DFT results

lithium hydrogen fluoride in No. 166 by PET-OMAD-S (machine-learned potential) → cell volume (hexagonal axes, Z = 3) 101.7 Å³, volume per atom 8.473 Å³
ReMoW2S8 in No. 25 by LDA → volume of the conventional unit cell (12 atoms) 201.9 Å³
MgCdSe2 in No. 156 by PBEsol → cell volume 435.3 Å³, number of formula units Z 4
InAg2BSe4 in No. 82 by r2SCAN+rVV10 → cell volume V (Z = 2) 369.8 Å³
PdAu2Al6 in Immm by r2SCAN → conventional cell volume (Z = 2) 320.5 Å³
ThNa2BrCl5 in No. 8 by PET-OMat-S+D3(BJ) (machine-learned potential) → conventional cell volume (18 atoms) 524.0 Å³, volume per atom 29.11 Å³
Fe4Sn3 in I4/mmm by r2SCAN → unit cell volume (14 atoms) 247.1 Å³, volume per atom 17.65 Å³
CrNb3C4 in No. 221 by HSE06 → unit cell volume 85.72 Å³, number of formula units Z 1
SnCdMg2Cl8 in No. 10 by r2SCAN+rVV10 → cell volume (Z = 1) 289.8 Å³
W2TaN5 in No. 29 by r2SCAN → unit cell volume (Z = 4) 337.9 Å³
Sn3Ac2Li2 in No. 63 by r2SCAN+rVV10 → volume of the conventional unit cell 779.2 Å³, number of atoms in the cell 28
IrCdCsCl6 in No. 149 by r2SCAN → volume of the conventional unit cell 287.9 Å³, number of atoms in the cell 9
Mn2VTiS8 in No. 1 by rVV10 → unit cell volume 442.4 Å³, number of formula units Z 2
Pt3SnTe8 in No. 12 by rVV10 → volume of the conventional unit cell 673.3 Å³, number of atoms in the cell 24
Fe8Zr3Y in No. 160 by r2SCAN → unit-cell volume (hexagonal axes, 36 atoms) 551.2 Å³
Be4Si3CN8 in No. 5 by r2SCAN+D3(BJ) → cell volume V 255.6 Å³, number of formula units Z 2
PtLaP in No. 194 by mBEEF → cell volume 124.8 Å³, number of atoms in the cell 6, volume per atom 20.81 Å³
Ru2CaSrO6 in No. 38 by MACE-MPA-0 (machine-learned potential) → volume of the conventional unit cell 241.0 Å³, number of formula units Z 2, volume per atom 12.05 Å³
ZnZr5 in No. 123 by r2SCAN → cell volume 130.9 Å³, number of atoms in the cell 6, volume per atom 21.81 Å³
YKO2 in No. 166 by r2SCAN+rVV10 → cell volume (hexagonal axes) 190.0 Å³, number of atoms in the cell 12, volume per atom 15.83 Å³
ordered KSn2Se0.5S3.5 in No. 1 by r2SCAN → unit cell volume 424.5 Å³, number of atoms in the cell 14, volume per atom 30.32 Å³
LiNi3 in Pm-3m by TM → cell volume V 41.53 Å³, number of formula units Z 1
NaCl-type lanthanum monoxide by r2SCAN → unit cell volume 136.5 Å³, number of atoms in the cell 8
TlGaOs in No. 107 by PET-OMat-S (machine-learned potential) → cell volume (6 atoms) 110.7 Å³